{"compound": "3R-zirconium(II) chloride (ZrCl2)", "method": "r2SCAN+rVV10", "isochoric heat capacity (50 K) [J/(mol K)]": 11.1, "isochoric heat capacity (100 K) [J/(mol K)]": 36.3, "isochoric heat capacity (200 K) [J/(mol K)]": 60.6, "isochoric heat capacity (298 K) [J/(mol K)]": 67.8, "isochoric heat capacity (600 K) [J/(mol K)]": 72.9, "isochoric heat capacity (1000 K) [J/(mol K)]": 74.1, "observed": "heat capacity = 72.6 J/(mol K) (trigonal, 298 K)"}
{"compound": "face-centered cubic aluminium (Al)", "method": "r2SCAN", "isochoric heat capacity (50 K) [J/(mol K)]": 2.7, "isochoric heat capacity (100 K) [J/(mol K)]": 11.2, "isochoric heat capacity (200 K) [J/(mol K)]": 19.8, "isochoric heat capacity (298 K) [J/(mol K)]": 22.4, "isochoric heat capacity (600 K) [J/(mol K)]": 24.3, "isochoric heat capacity (1000 K) [J/(mol K)]": 24.7, "observed": "heat capacity = 24.3 J/(mol K) (at STP)"}